DFT results

formula, space group, functional, E_form [eV/atom]
Cs3KRb2S6, Imm2, SevenNet-l3i5 (machine-learned potential), -0.94
Mo2WAl9, Fmmm, PBEsol, -0.21